At the r²SCAN level, K2Ta4O11 (space group R-3c) shows a unit cell volume (hexagonal axes, 102 atoms) of 1264 Å³ and a volume per atom of 12.39 Å³.

At the GGA-PBE level, NbWMo (space group Fmm2) shows a unit cell volume of 198.9 Å³, a number of atoms in the cell of 12 and a volume per atom of 16.57 Å³.

According to GGA-PBEsol, Ba2Si3Ge (space group C222_1) has a volume of the conventional unit cell (24 atoms) of 613.1 Å³.

According to HSE06+D3, SiCl3 (space group R-3) has a unit-cell volume (hexagonal axes, 24 atoms) of 758.2 Å³ and a volume per atom of 31.59 Å³.

According to DFT-LDA, rucklidgeite (PbBi2Te4) (space group R-3m) has a volume of the unit cell (hexagonal axes) of 688.3 Å³ and a number of formula units Z of 3.

According to PBE+D3(BJ), Bi2InSbS2Te4 (space group Pm) has a cell volume V of 294.3 Å³ and a number of atoms in the cell of 10.

According to r²SCAN, Eu3GdO4Cl4 (space group Pmm2) has a volume of the conventional unit cell of 212.5 Å³, a number of atoms in the cell of 12 and a volume per atom of 17.71 Å³.

At the r²SCAN level, Eu2FeN3 (space group P-1) shows a conventional cell volume (12 atoms) of 168.7 Å³.

According to GGA-PBE, MgZn3S4 (space group P-43m) has a unit cell volume of 167.1 Å³ and a number of atoms in the cell of 8.

At the r2SCAN+rVV10 level, CH7CuN9 (space group C2/c) shows a volume of the conventional unit cell of 640.1 Å³ and a number of formula units Z of 4.

At the DFT-LDA level, ScZrCo2In (space group Cmmm) shows a unit cell volume of 316.8 Å³ and a number of atoms in the cell of 20.

According to rev-vdW-DF2, Sb5Te2 (space group I4/mmm) has a unit cell volume (14 atoms) of 423.0 Å³ and a volume per atom of 30.21 Å³.

At the DFT-LDA level, 4H-ZnS shows a unit cell volume (8 atoms) of 148.5 Å³.

According to r²SCAN, Sc6Sn2O (space group Fm-3m) has a unit cell volume of 718.6 Å³, a number of formula units Z of 4 and a volume per atom of 19.96 Å³.

According to DFT-LDA, ZnCl2 (space group Pnnm) has a unit cell volume (6 atoms) of 115.8 Å³ and a volume per atom of 19.30 Å³.

According to r2SCAN+rVV10, Hg3As4O12Br2 (space group P-1) has a conventional cell volume (42 atoms) of 574.1 Å³.

According to r²SCAN, LaLuAl2O6 (space group R3) has a cell volume (hexagonal axes, Z = 3) of 315.9 Å³ and a volume per atom of 10.53 Å³.

At the GGA-PBEsol level, Mn3ZnN (space group Pm-3m) shows a unit cell volume (5 atoms) of 51.92 Å³ and a volume per atom of 10.38 Å³.

According to GGA-PBEsol, Ru2CuAg (space group P2/m) has a volume of the unit cell (Z = 1) of 54.92 Å³.

According to HSE, BaPd2Sn2 (space group P-1) (remark: doubtful) has a cell volume V (5 atoms) of 127.4 Å³.

According to r²SCAN, HfFeGa5 (space group P4/mmm) has a unit-cell volume of 111.7 Å³ and a number of atoms in the cell of 7.

At the r²SCAN level, SiGe (space group Cm) shows a unit-cell volume of 426.5 Å³ and a number of formula units Z of 10.

At the r²SCAN level, Se8S (space group C2) shows a unit cell volume (Z = 4) of 1045 Å³.

According to r²SCAN, CrRh (space group Amm2) has a unit cell volume of 151.8 Å³, a number of atoms in the cell of 12 and a volume per atom of 12.65 Å³.